Simulation summary

r2SCAN with spin–orbit coupling gives NaTiSe₂ (R3̄m) a MAE/V of 0.11 MJ/m³ and an E_MCA of 0.058 meV per magnetic atom.